DFT results

compound, symmetry, functional, result
Y₂PdZn₃Ga₄, "P4̄m2, tetragonal", r2SCAN meta-GGA, convex hull distance ΔE_hull 40 meV/atom; crystal binding energy relative to isolated atoms 3.39 eV atom⁻¹; density of states at the Fermi level 0.36 per eV per atom; bare linear specific-heat coefficient γb 8.5 mJ/(mol K²); ρ 7.00 g/cm^3
TiAg, Pm-3m, PBEsol+DMFT, Sommerfeld coefficient γ 19.790 mJ/(mol K²)
Sc₂Ni₄ZnGe₃, "P4̄m2, tetragonal", r2SCAN meta-GGA, convex hull distance ΔE_hull 68 meV/atom; crystal binding energy relative to isolated atoms 4.54 eV atom⁻¹; density of states at the Fermi level 0.55 per eV per atom; bare linear specific-heat coefficient γb 13.0 mJ/(mol K²); ρ 6.89 g/cm^3
Ti4Al3, P6/mmm, PBEsol+DMFT, Sommerfeld coefficient γ 10.822 mJ/(mol K²)